DFT results

Crystal	Space group	System	lab value	Theory	Remark	Result
amorphous iron-zirconium-gallium-silicon (72 at.% Fe, 11 at.% Zr, 5 at.% Ga and 12 at.% Si)	-	-	-	r²SCAN	a learned potential made the glass	volumetric mass density 7.158 g/cm³; ⟨CN⟩ 12.435; average bond length 2.655 Å; formation energy E_f -0.074 eV atom⁻¹
CaMgS2	R-3m, no. 166	-	-	r²SCAN	-	ρ_calc 2.63 g/cm³; energy above the convex hull of competing phases 28 meV atom⁻¹; cohesive energy (E_coh) 4.47 eV atom⁻¹
Ru2CuZn	P4mm, no. 99	-	-	PBEsol	-	ρ_calc 10.67 g/cm³; mean nearest-neighbor separation 2.528 Å; a 2.741 Å; cell parameter along the c axis 6.858 Å; average distance from the Ru site to its 12 nearest neighbors 2.646 Å
Mg5ZnSn6Sb12	I-4, no. 82	-	-	r²SCAN	-	ρ_calc 4.77 g/cm³; energy above the convex hull of competing phases 9 meV atom⁻¹; cohesive energy (E_coh) 2.70 eV atom⁻¹
Sc6FeAg2	Amm2, no. 38	-	-	r²SCAN	elastically unstable	ρ_calc 4.71 g/cm³
Ba2Au4ZnGa3	P-4m2	-	-	r²SCAN	-	ρ_calc 9.75 g/cm³
Cd3In	Pm-3m, no. 221	(001) in-plane biaxial strain of +0.8%	-	r²SCAN	-	ρ_calc 8.221 g/cm³; mean nearest-neighbor separation 3.175 Å; minimum first-shell coordination distance d_min of Cd 3.175 Å; distance from cadmium to the furthest atom in its first coordination sphere 3.202 Å; out-of-plane strain normal to (001) -0.913 %
SrCe5Ni3	R-3m, no. 166	-	-	r²SCAN	-	ρ_calc 7.30 g/cm³; energy above the convex hull of competing phases 64 meV atom⁻¹; cohesive energy (E_coh) 4.15 eV atom⁻¹; DOS(EF) 0.82 per eV per atom
non-crystalline Hf-Zr-Al-O (cation ratio Hf:Zr:Al = 71:22:7)	-	-	-	r²SCAN+rVV10	a learned potential made the glass	volumetric mass density 8.295 g/cm³; Young's modulus 145.036 GPa; average cation coordination number 6.355; average bond length 2.100 Å; formation energy E_f -3.678 eV atom⁻¹
non-crystalline (Hf0.62Ti0.38)O2	-	-	-	r²SCAN+rVV10	a learned potential made the glass	density d 7.41 g/cm³
Ga3Sc4BN8	P3m1, no. 156	-	-	r²SCAN	-	ρ_calc 4.301 g/cm³; mean nearest-neighbor separation 1.929 Å; a 3.293 Å; cell parameter along the c axis 21.05 Å; average distance from the Sc site to its 4 nearest neighbors 2.063 Å
Ca2SBr2	P-3m1	-	-	r²SCAN	-	ρ_calc 3.09 g/cm³; energy above the convex hull of competing phases 10 meV atom⁻¹; cohesive energy (E_coh) 4.32 eV atom⁻¹
Sc2Fe3Si	P6_3/mmc, no. 194	-	-	r²SCAN	-	ρ_calc 5.45 g/cm³; energy above the convex hull of competing phases -46 meV atom⁻¹; cohesive energy (E_coh) 4.89 eV atom⁻¹; DOS(EF) 0.20 per eV per atom
SiB2P2	I4_1md, no. 109	-	-	r²SCAN	-	ρ_calc 2.84 g/cm³; energy above the convex hull of competing phases 90 meV atom⁻¹; cohesive energy (E_coh) 5.06 eV atom⁻¹
Au2Ti2O5	P-1, no. 2	without spin polarization	-	r²SCAN+U	-	ρ_calc 7.81 g/cm³
non-crystalline Ta-doped SiO2 (13 cation % Ta)	-	-	-	a learned potential	-	volumetric mass density 2.836 g/cm³; atom density 64.596 atoms/nm³; average cation coordination number 4.134
Co5Ga	C2/m, no. 12	-	-	r²SCAN	-	ρ_calc 8.93 g/cm³; energy above the convex hull of competing phases 41 meV atom⁻¹; cohesive energy (E_coh) 4.43 eV atom⁻¹; DOS(EF) 0.71 per eV per atom
Ni2PdSe2	I4/mmm, no. 139	-	-	r²SCAN	-	ρ_calc 8.10 g/cm³; energy above the convex hull of competing phases 19 meV atom⁻¹; cohesive energy (E_coh) 3.98 eV atom⁻¹; DOS(EF) 0.57 per eV per atom
BaZnAl4Si2	R-3m, no. 166	-	-	r²SCAN	-	ρ_calc 3.53 g/cm³; energy above the convex hull of competing phases 43 meV atom⁻¹; cohesive energy (E_coh) 3.60 eV atom⁻¹; DOS(EF) 0.18 per eV per atom
magnesium dibromide	Fm-3m, no. 225	-	MgBr2 (trigonal, P-3m1): density = 3.72 g/cm³	r²SCAN	-	ρ_calc 3.903 g/cm³; mean nearest-neighbor separation 2.941 Å; a 6.792 Å; average distance from the Br site to its 4 nearest neighbors 2.941 Å
amorphous As39Ge30Se31	-	-	-	r²SCAN+rVV10	a learned potential made the glass	density d 4.68 g/cm³
TiSSe	Pnma, no. 62	-	-	r²SCAN	-	ρ_calc 4.019 g/cm³; mean nearest-neighbor separation 2.460 Å; a 11.90 Å; lattice constant b 3.510 Å; cell parameter along the c axis 6.288 Å; average distance from the Ti site to its 7 nearest neighbors 2.649 Å
LiIn3Sb2Te2	P-4m2	-	-	PBEsol	-	ρ_calc 5.274 g/cm³; mean nearest-neighbor separation 2.775 Å; a 4.570 Å; cell parameter along the c axis 12.82 Å; average distance from the Li site to its 4 nearest neighbors 2.718 Å
IrNiCuAl2Ga	I4mm, no. 107	-	-	r²SCAN	-	ρ_calc 9.475 g/cm³; mean nearest-neighbor separation 2.526 Å; a 4.189 Å; cell parameter along the c axis 17.50 Å; Al–neighbour distance averaged over the 8 closest atoms 2.545 Å; Ga–neighbour distance averaged over the 8 closest atoms 2.570 Å
Zn3RhGa2	Immm	-	-	r²SCAN	-	ρ_calc 7.635 g/cm³; mean nearest-neighbor separation 2.567 Å; a 2.777 Å; lattice constant b 4.175 Å; cell parameter along the c axis 16.45 Å; Zn-site bond distance averaged over the first neighbor shell 3.056 Å
xenon(II) bromide	Cmce, no. 64	without spin polarization	-	r²SCAN+rVV10	-	ρ_calc 4.50 g/cm³; cohesive energy (E_coh) 0.63 eV atom⁻¹
Cr5SnS8	Cm, no. 8	-	-	r²SCAN	-	ρ_calc 4.05 g/cm³
trinickel silicide	Pm-3m, no. 221	-	density = 7.87 g/cm³ (cubic, calculated from X-ray lattice constants)	r²SCAN	-	ρ_calc 8.15 g/cm³; energy above the convex hull of competing phases -19 meV atom⁻¹; cohesive energy (E_coh) 5.09 eV atom⁻¹; DOS(EF) 0.51 per eV per atom
gallium monoarsenide	P2/m, no. 10	-	GaAs (F-43m): density = 5.32 g/cm³ (semi-insulating)	PBEsol	-	ρ_calc 6.584 g/cm³; mean nearest-neighbor separation 2.820 Å; a 2.934 Å; lattice constant b 4.347 Å; cell parameter along the c axis 2.959 Å; ∠(a, c) of the conventional cell 104.8 degrees
non-crystalline ZTO (Sn:Zn = 80:20)	-	-	-	r²SCAN+rVV10	a learned potential made the glass	density d 6.49 g/cm³
ScInS2	R-3m, no. 166	-	-	r²SCAN	-	ρ_calc 4.10 g/cm³; cohesive energy (E_coh) 4.58 eV atom⁻¹
monoclinic aluminum orthoniobate	-	-	-	r²SCAN	-	ρ_calc 4.33 g/cm³; energy above the convex hull of competing phases -27 meV atom⁻¹; cohesive energy (E_coh) 6.66 eV atom⁻¹